First-principles data

Ra₃TiTa₂O₉ (P1̄, No. 2)
functional: r²SCAN+U
electron density of states mass: 0.71 m_e
effective density of conduction states at 300 K: 1.5e+19 per cm³
distance to the next conduction band of its spin: 0.38 eV
hole mass: 2.9 m_e
hole density of states mass: 4.6 m_e
effective density of valence states at 300 K: 2.5e+20 per cm³

RhSbSe₃ (Pnma, No. 62)
functional: DFT-r2SCAN
electron density of states mass: 1.4 m_e
effective density of conduction states at 300 K: 4.3e+19 per cm³
distance to the next conduction band: 0.00 eV
hole mass: 0.65 m_e
hole density of states mass: 0.81 m_e
effective density of valence states at 300 K: 1.8e+19 per cm³

C₄H₁₈B₁₀N₂ (C2/c, No. 15)
functional: r²SCAN+rVV10
electron density of states mass: 11 m_e
effective density of conduction states at 300 K: 9.3e+20 per cm³
distance to the next conduction band: 0.01 eV
hole mass: 3.3 m_e
hole density of states mass: 5.1 m_e
effective density of valence states at 300 K: 2.9e+20 per cm³

Li4AlNbO6 (C2)
functional: DFT-r2SCAN
electron density of states mass: 4.8 m_e
effective density of conduction states at 300 K: 2.6e+20 per cm³
distance to the next conduction band: 0.28 eV
hole mass: 2.3 m_e
hole density of states mass: 6.9 m_e
effective density of valence states at 300 K: 4.5e+20 per cm³

AcBeThN₃ (P2₁/m, No. 11)
functional: DFT-r2SCAN
electron density of states mass: 0.61 m_e
effective density of conduction states at 300 K: 1.2e+19 per cm³
distance to the next conduction band: 0.89 eV
hole mass: 0.82 m_e
hole density of states mass: 1.9 m_e
effective density of valence states at 300 K: 6.5e+19 per cm³

C12H18Br2N2O2 (P-1)
functional: r²SCAN+rVV10
electron density of states mass: 11 m_e
effective density of conduction states at 300 K: 9e+20 per cm³
distance to the next conduction band: 0.07 eV
hole mass: 15 m_e
hole density of states mass: 12 m_e
effective density of valence states at 300 K: 1.1e+21 per cm³

C₁₁H₁₂ClNO₄S (P1̄, No. 2)
functional: r²SCAN+rVV10
electron density of states mass: 5.7 m_e
effective density of conduction states at 300 K: 3.4e+20 per cm³
distance to the next conduction band: 0.21 eV
hole density of states mass: 16 m_e
effective density of valence states at 300 K: 1.7e+21 per cm³
distance to the next valence band: 0.18 eV

K₄Fe₂O₅ (P2₁/c, No. 14)
functional: r²SCAN+U
electron density of states mass: 19 m_e
effective density of conduction states at 300 K: 2.1e+21 per cm³
distance to the next conduction band of its spin: 0.00 eV
hole mass: 10 m_e
hole density of states mass: 9.2 m_e
effective density of valence states at 300 K: 7e+20 per cm³

PmAgCr2O8 (I-4m2)
functional: DFT-r2SCAN
electron density of states mass: 1.5 m_e
effective density of conduction states at 300 K: 4.6e+19 per cm³
distance to the next conduction band: 0.18 eV
hole mass: 4.9 m_e
hole density of states mass: 3.7 m_e
effective density of valence states at 300 K: 1.8e+20 per cm³

Tl₂ReF₇ (C2/c, No. 15)
functional: DFT-r2SCAN
electron density of states mass: 7.1 m_e
effective density of conduction states at 300 K: 4.8e+20 per cm³
distance to the next conduction band of its spin: 0.00 eV
distance to the conduction bottom of the other spin: 0.58 eV
hole mass: 24 m_e
hole density of states mass: 12 m_e

C₁₈H₂₀CuN₂O₄ (P1̄, No. 2)
functional: r²SCAN+rVV10
electron density of states mass: 9.7 m_e
effective density of conduction states at 300 K: 7.6e+20 per cm³
distance to the next conduction band of its spin: 0.94 eV
distance to the conduction bottom of the other spin: 0.93 eV
hole mass: 3.0 m_e
hole density of states mass: 3.5 m_e

K2LiInAs2 (Cmce)
functional: r²SCAN+rVV10
electron density of states mass: 0.17 m_e
effective density of conduction states at 300 K: 1.7e+18 per cm³
distance to the next conduction band: 0.41 eV
hole mass: 0.78 m_e
hole density of states mass: 1.6 m_e
effective density of valence states at 300 K: 5.2e+19 per cm³

BiInTa₂O₈ (P1̄, No. 2)
functional: DFT-r2SCAN
electron density of states mass: 5.9 m_e
effective density of conduction states at 300 K: 3.6e+20 per cm³
distance to the next conduction band: 0.05 eV
hole mass: 6.1 m_e
hole density of states mass: 10 m_e
effective density of valence states at 300 K: 7.9e+20 per cm³

NaICl₂ (R3̄m, No. 166)
functional: r²SCAN+rVV10
electron density of states mass: 0.84 m_e
effective density of conduction states at 300 K: 1.9e+19 per cm³
distance to the next conduction band: 3.24 eV
hole mass: 2.0 m_e
hole density of states mass: 3.5 m_e
effective density of valence states at 300 K: 1.6e+20 per cm³

C₁₂H₁₈O₄ (Cc, No. 9)
functional: r²SCAN+rVV10
electron density of states mass: 9.2 m_e
effective density of conduction states at 300 K: 7e+20 per cm³
distance to the next conduction band: 0.00 eV
hole density of states mass: 25 m_e
effective density of valence states at 300 K: 3.1e+21 per cm³
distance to the next valence band: 0.00 eV

K2LaPuS4 (P2/m)
functional: r²SCAN+rVV10
electron density of states mass: 7.0 m_e
effective density of conduction states at 300 K: 4.6e+20 per cm³
distance to the next conduction band of its spin: 0.15 eV
distance to the conduction bottom of the other spin: 0.77 eV
hole mass: 4.0 m_e
hole density of states mass: 4.1 m_e

Rb₂K₂OsO₄ (C2/m, No. 12)
functional: DFT-r2SCAN
electron density of states mass: 6.7 m_e
effective density of conduction states at 300 K: 4.4e+20 per cm³
distance to the next conduction band of its spin: 0.56 eV
hole mass: 41 m_e
hole density of states mass: 18 m_e
effective density of valence states at 300 K: 1.9e+21 per cm³

C₇H₈S₃ (P2₁2₁2₁, No. 19)
functional: r²SCAN+rVV10
electron density of states mass: 7.5 m_e
effective density of conduction states at 300 K: 5.1e+20 per cm³
distance to the next conduction band: 0.00 eV
hole mass: 7.0 m_e
hole density of states mass: 11 m_e
effective density of valence states at 300 K: 8.9e+20 per cm³

KO₂ (C2/c, No. 15)
functional: DFT-r2SCAN
electron density of states mass: 28 m_e
effective density of conduction states at 300 K: 3.8e+21 per cm³
distance to the next conduction band of its spin: 0.00 eV
hole mass: 34 m_e
hole density of states mass: 28 m_e
effective density of valence states at 300 K: 3.8e+21 per cm³

Cs2GeOSeS (C2/m)
functional: r²SCAN+rVV10
electron density of states mass: 0.47 m_e
effective density of conduction states at 300 K: 8.1e+18 per cm³
distance to the next conduction band: 0.97 eV
hole mass: 1.6 m_e
hole density of states mass: 2.3 m_e
effective density of valence states at 300 K: 8.6e+19 per cm³

CsZn4(BO3)(PO4)2 (P21/m)
functional: DFT-r2SCAN
electron density of states mass: 0.49 m_e
effective density of conduction states at 300 K: 8.5e+18 per cm³
distance to the next conduction band: 0.61 eV
hole mass: 8.0 m_e
hole density of states mass: 8.5 m_e
effective density of valence states at 300 K: 6.2e+20 per cm³

Cs₃Fe₂Br₉ (P6₃/mmc, No. 194)
functional: r²SCAN+U+rVV10
electron density of states mass: 7.4 m_e
effective density of conduction states at 300 K: 5.1e+20 per cm³
distance to the next conduction band of its spin: 0.00 eV
hole mass: 2.5 m_e
hole density of states mass: 3.5 m_e
effective density of valence states at 300 K: 1.6e+20 per cm³

CaZnPBr (R3̄m, No. 166)
functional: r²SCAN+rVV10
electron density of states mass: 1.0 m_e
effective density of conduction states at 300 K: 2.6e+19 per cm³
distance to the next conduction band: 0.53 eV
hole mass: 0.79 m_e
hole density of states mass: 2.1 m_e
effective density of valence states at 300 K: 7.4e+19 per cm³

SrCoNpO₅ (C2/c, No. 15)
functional: r²SCAN+U
electron density of states mass: 2.0 m_e
effective density of conduction states at 300 K: 7.3e+19 per cm³
distance to the next conduction band of its spin: 0.07 eV
distance to the conduction bottom of the other spin: 0.28 eV
hole mass: 3.1 m_e
hole density of states mass: 1.8 m_e